Computed values

[DFT-PBEsol] trigonal TiWHfC3 (space group P3m1) (remark: without LO-TO splitting): ω_max(Γ) = 669 1/cm
[hybrid DFT (HSE06)] tetragonal SnRb2Br4 (space group P4/mmm): calculated VBM–CBM gap = 0.37 eV